Calculated properties

With r2SCAN meta-GGA, we obtain for CdSc2S4 thiospinel a V/N of 22.3 Å³/atom.
With r2SCAN+D3(BJ)-ATM+SOC, we obtain for trigonal InGa3P3Sb [P3m1] (+1.6% (11-20) biaxial strain) a strain energy of 5.546 meV/atom and a mean biaxial stress (tension positive) of 2.336 GPa.
Calculations on trigonal Ba3ZnRuIrO9 [P-3m1] with r2SCAN meta-GGA yield a me* (DOS) of 6.9 m0, an effective density of states in the conduction band at 300 K of 4.5e+20 cm⁻³, a gap to the next-higher conduction band in the same spin channel of 0.00 eV, a mh* of 6.7 m0, a density of states effective mass of holes of 5.5 m0 and an effective density of states in the valence band at 300 K of 3.2e+20 cm⁻³.
With r2SCAN+U, we obtain for Sr4CrTiV2O12 [Cmmm] a crystal density of 5.36 g/cc.
With r2SCAN meta-GGA, we obtain for orthorhombic Tl2Ca3O6 [Pbam] a compression modulus of 112 GPa.
With r2SCAN meta-GGA, we obtain for S_Si substitutional defect at the Si(001)/C49-TiSi2(010) interface (2D concentration of 0.84×10¹⁴ atoms per cm²) (remark: a nearly equal site gives another shift; an idealized interface; this method failed its lab check) an n-SBH shift relative to the undoped interface of 0.01 eV.
Calculations on hexagonal Ti6MnSn2 [P-62m] with r2SCAN meta-GGA yield a nearest-neighbour Ti–Mn distance of 2.44 angstrom and a nearest-neighbour Ti–Sn distance of 2.88 angstrom.
With HSE06 hybrid DFT, we obtain for BaLaS2F [P4/nmm] (+1% biaxial strain in the (100) plane) a lowest zone-center optical phonon frequency (negative if imaginary) of 13.66 1/cm.
Calculations on Be3MoN4 [P-43m] with r2SCAN meta-GGA yield a modulus of rigidity (G) of 115 GPa and a modulus of elasticity of 288 GPa.
Calculations on orthorhombic Ca2Ta2O7 [Cmcm] with r2SCAN meta-GGA yield a modulus of rigidity (G) of 75 GPa and a modulus of elasticity of 193 GPa.
With HSE06 hybrid DFT, we obtain for a Zn_Pd center (next to 2 Pd, 6 Ru and 4 Ta) in orthorhombic Ta2Ru3Pd3 [Pmmm] (substituted fraction x = 1/12) a substitution energy of 0.28 eV.
With r2SCAN meta-GGA, we obtain for orthorhombic Cu3PSe2S2 (100) [Pmn21] (S termination above 2 Cu) a vacuum work function of 5.77 eV.